DFT results

## TaNbRe2 intermetallic [Fm-3m, No. 225]
r2SCAN results
ΔHf: -0.43 eV atom⁻¹

## Ca2Mg(AsO4)2·2H2O [P2_1/c, No. 14]
r2SCAN results
ΔHf: -2.01 eV atom⁻¹